Calculated properties

According to MACE-MPA-0 (machine-learned potential), intermetallic MnMoPtNi (Pmmm, orthorhombic) has a lowest optical phonon at the zone centre (negative if imaginary) of 103.0 cm⁻¹.
According to DFT (PBEsol), WN2 (tungsten nitride) (P-6m2, hexagonal) has a lowest optical phonon at the zone centre (negative if imaginary) of 563.1 cm⁻¹, a mean electronic relative permittivity of 13.65 and a long-wavelength refractive index (mean over directions) of 3.695.
According to DFT (r2SCAN), In2AlP2As (I-4m2, tetragonal) (pressurized to 2 GPa) has a lowest optical phonon at the zone centre (negative if imaginary) of 57.14 cm⁻¹, a mean lattice thermal conductivity at 300 K of 22.86 W/(m K), a lattice thermal conductivity across the c axis at 300 K of 26.46 W/(m K) and a mean lattice thermal conductivity at 300 K with a single isotope of each element of 22.89 W/(m K).
According to hybrid DFT (HSE06), intermetallic Mg2La2Pd (I4/mmm, tetragonal) has a lowest optical phonon at the zone centre (negative if imaginary) of 51.88 cm⁻¹.